{"compound": "orthorhombic Fe6 Ga1 Ti1", "space_group": "Cmmm", "method": "r2SCAN+SOC", "theoretical maximum energy product [kJ/m³]": 302, "spin-only magnetisation [T]": 1.58}